Calculated properties

- O2Sn in P63/mmc, #194: PBEsol conventional cell volume 346.0 Å³, number of atoms in the cell 12, volume per atom 28.83 Å³